First-principles data

* orthorhombic AgTe in Pmmn: DFT-r2SCAN conventional cell volume (Z = 2) 107.6 Å³, volume per atom 26.90 Å³
* tetragonal In₈Cu₇AgTe₁₆ in I4̄: HSEsol conventional cell volume (64 atoms) 1909 Å³
* parascandolaite (MgKF₃): PBE+D4 conventional cell volume (Z = 1) 67.13 Å³, volume per atom 13.43 Å³
* tetragonal Ba₄Ge₃O₁₀ in I4/mmm: optPBE-vdW conventional cell volume (Z = 2) 464.9 Å³
* orthorhombic PdCs₂F₃Cl in Amm2: mBEEF conventional cell volume 383.4 Å³, number of formula units Z 2
* rhombohedral ZnPdRh₂Sc₄ in R3̄m: DFT-r2SCAN conventional cell volume (hexagonal axes) 415.9 Å³, number of atoms in the cell 24
* LiAlS2 in Pna21: DFT-r2SCAN conventional cell volume (Z = 4) 317.9 Å³
* monoclinic AlZnNi₃Ca in P2/m: DFT-HSE06 conventional cell volume 89.78 Å³, number of atoms in the cell 6, volume per atom 14.96 Å³
* monoclinic SnVS₃Se in P2₁/m: PBE+D3(BJ) conventional cell volume (12 atoms) 244.7 Å³, volume per atom 20.39 Å³
* monoclinic Mo₂Nb₂Ta₂C₃ in C2/m: PET-MAD-S 1.6 (machine-learned potential) conventional cell volume (Z = 2) 241.7 Å³
* rock-salt SnTe: DFT-r2SCAN conventional cell volume 259.0 Å³, number of formula units Z 4
* gray selenium (Se): PBE+D3(BJ) conventional cell volume (3 atoms) 73.30 Å³
* tetragonal Al₂ScN₃ in I4̄m2: DFT-r2SCAN conventional cell volume (Z = 2) 140.4 Å³
* BaAg2AlSe4 in I-42m: r2SCAN+SOC conventional cell volume 416.7 Å³, number of atoms in the cell 16
* α-quartz GeO₂ in P3₁21: DFT-PBEsol conventional cell volume (Z = 3) 122.6 Å³
* SrMg2Pt in Cmcm: PET-OMat-S (machine-learned potential) conventional cell volume (16 atoms) 403.7 Å³